Simulation summary

PBEsol predicts that cubic Ba$_3$La (Pm$\bar{3}$m) has a unit cell volume of 191.9 Å³ and a number of atoms in the cell of 4.
rVV10 gives rhombohedral Zn$_2$SeTe (R3m) a unit cell volume (hexagonal axes) of 363.8 Å³ and a number of formula units Z of 3.
PET-OMat-S (machine-learned potential) predicts that monoclinic Ni$_3$AgCu$_4$ (P2/m) has a unit cell volume (Z = 1) of 96.68 Å³.
LDA gives ZrVAl2 (P4/mmm) a unit cell volume of 63.34 Å³ and a number of formula units Z of 1.
HSE06 gives monoclinic Mg$_5$NbO$_6$ (C2/m) (remark: doubtful: a missing or small moment may come from starting with too little spin, or none) a unit cell volume of 235.1 Å³ and a number of formula units Z of 2.
r2SCAN+rVV10 predicts that goethite (FeO(OH)) has a unit cell volume of 136.6 Å³ and a number of atoms in the cell of 16.
r2SCAN+rVV10 gives orthorhombic CdPdSn2O6 (Cmmm) a unit cell volume (Z = 2) of 248.0 Å³ and a volume per atom of 12.40 Å³.
PBEsol gives face-centered cubic Ti a unit cell volume (4 atoms) of 66.30 Å³.
r2SCAN predicts that monoclinic Ca$_3$V$_2$O$_8$ (C2/c) has a unit cell volume (Z = 4) of 657.3 Å³ and a volume per atom of 12.64 Å³.
r2SCAN predicts that As (P2/m) has a unit cell volume (16 atoms) of 422.6 Å³.
r2SCAN+rVV10 predicts that orthorhombic SrCaPb$_2$O$_6$ (Pmc2$_1$) has a unit cell volume of 281.5 Å³, a number of formula units Z of 2 and a volume per atom of 14.07 Å³.
r2SCAN+rVV10 gives CsCdSbTe2S (Cmc21) a unit cell volume of 819.4 Å³ and a number of formula units Z of 4.
revPBE gives trigonal Ta$_2$VWC$_2$ (P3m1) a unit cell volume (Z = 1) of 78.39 Å³.
r2SCAN+U gives monoclinic Sr$_3$LaMn$_4$O$_{10}$ (Pm) a unit cell volume of 231.7 Å³, a number of formula units Z of 1 and a volume per atom of 12.87 Å³.
PBEsol gives BiGaSO6 (P312) a unit cell volume of 101.4 Å³ and a number of formula units Z of 1.
r2SCAN gives rhombohedral LaF$_3$ (R$\bar{3}$c) a unit cell volume (hexagonal axes) of 337.2 Å³ and a number of atoms in the cell of 24.
PET-OMAD-S (machine-learned potential) gives trigonal NbMoSnC (P$\bar{3}$m1) a unit cell volume (Z = 2) of 120.1 Å³.
r2SCAN+rVV10 predicts that MgPdF6 (P21/c) has a unit cell volume (16 atoms) of 198.7 Å³ and a volume per atom of 12.42 Å³.
r2SCAN gives tetragonal Y$_2$SiMoO$_8$ (I$\bar{4}$) a unit cell volume of 278.6 Å³ and a number of atoms in the cell of 24.
rVV10 predicts that cubic InTe (Fm$\bar{3}$m) has a unit cell volume (8 atoms) of 256.0 Å³ and a volume per atom of 32.00 Å³.
r2SCAN gives orthorhombic CsBiO$_2$ (Pbcm) a unit cell volume of 411.5 Å³ and a number of atoms in the cell of 16.
r2SCAN predicts that tetragonal Co$_2$PtNi (I4/mmm) has a unit cell volume (8 atoms) of 96.30 Å³ and a volume per atom of 12.04 Å³.
PBE predicts that rhombohedral Rb$_4$STe (R$\bar{3}$m) has a unit cell volume (hexagonal axes) of 834.5 Å³ and a number of formula units Z of 3.
r2SCAN gives trigonal Sr$_3$MgRe$_2$N$_6$ (P$\bar{3}$m1) a unit cell volume (12 atoms) of 207.8 Å³.